Computed values

When K2NpSe3 in C2/m is calculated with r2SCAN+rVV10, the cell volume (24 atoms) is 729.8 Å³.
We ran SevenNet-0 (machine-learned potential) on tetragonal Gd$_{3}$O$_{2}$F$_{4}$ in No. 139 and found that its cell volume (18 atoms) is 239.1 Å³.
We ran PBEsol on matlockite-type BaFI in No. 129 and found that its unit cell volume (Z = 2) is 168.4 Å³.
When orthorhombic SnGeO$_{4}$ in No. 65 is calculated with PBEsol, the cell volume V is 129.4 Å³ and the number of formula units Z is 2.
We ran PBE on orthorhombic WO$_{3}$ (tungsten trioxide) in No. 63 and found that its volume of the conventional unit cell (16 atoms) is 226.0 Å³.
When dhcp palladium is calculated with PBEsol, the unit cell volume (4 atoms) is 58.31 Å³.
When MgZn3Se4 in P-43m is calculated with LDA, the volume of the conventional unit cell is 185.0 Å³ and the number of atoms in the cell is 8.
We ran r2SCAN on hexagonal GaZr$_{3}$C$_{2}$ in No. 194 and found that its unit-cell volume is 188.8 Å³, its number of atoms in the cell is 12 and its volume per atom is 15.73 Å³.
We ran r2SCAN on orthorhombic ZrO$_{2}$ (zirconia) in No. 62 and found that its conventional cell volume (12 atoms) is 143.3 Å³.
We ran PBEsol on trigonal AlSrNaF$_{6}$ in No. 149 and found that its unit cell volume (9 atoms) is 125.5 Å³ and its volume per atom is 13.94 Å³.
We ran PBEsol on hcp iridium and found that its unit-cell volume (2 atoms) is 28.29 Å³.
We ran PBEsol on α-cristobalite SiO2 in P41212 and found that its cell volume V (12 atoms) is 179.2 Å³ and its volume per atom is 14.93 Å³.
When tetragonal In$_{3}$Sc$_{2}$Sr in No. 123 is calculated with MACE-MPA-0 (machine-learned potential), the volume of the conventional unit cell (6 atoms) is 155.4 Å³.
When rhombohedral Rh$_{3}$Se$_{8}$ in No. 148 is calculated with PET-OMAD-S (machine-learned potential), the cell volume (hexagonal axes, 33 atoms) is 627.2 Å³.
We ran PBEsol on tetragonal Al$_{3}$PdRh$_{2}$ in No. 123 and found that its conventional cell volume is 80.85 Å³ and its number of formula units Z is 1.
We ran r2SCAN+D3(BJ) on trigonal HfP$_{2}$O$_{6}$ClF in No. 156 and found that its unit cell volume is 169.8 Å³ and its number of atoms in the cell is 11.